{"formula": "KRhS2", "sg": "R-3m", "xc": "r²SCAN", "unit cell volume (hexagonal axes, 12 atoms) [Å³]": 282.5, "volume per atom [Å³]": 23.55}
{"formula": "CoAl4", "sg": "I4/mmm", "xc": "PET-OMAD-S (machine-learned potential)", "unit cell volume [Å³]": 141.6, "number of formula units Z": 2}
{"formula": "Mn2PN3", "sg": "P3_1", "xc": "r2SCAN+rVV10", "unit cell volume (18 atoms) [Å³]": 203.4}
{"formula": "HfO2", "sg": "Pmn2_1", "xc": "r²SCAN", "unit cell volume [Å³]": 66.87, "number of formula units Z": 2}
{"formula": "MgCu2Si", "sg": "Cmcm", "xc": "r²SCAN", "unit cell volume [Å³]": 230.1, "number of formula units Z": 4}
{"formula": "Ta2NbN3", "sg": "P-62m", "xc": "SevenNet-l3i5 (machine-learned potential)", "unit cell volume (Z = 2) [Å³]": 140.5}
{"formula": "Pd", "xc": "EAM (force field)", "unit cell volume [Å³]": 58.88, "number of atoms in the cell": 4}
{"formula": "In3AlNP3", "sg": "P3m1", "xc": "HSE", "unit cell volume [Å³]": 173.1, "number of atoms in the cell": 8}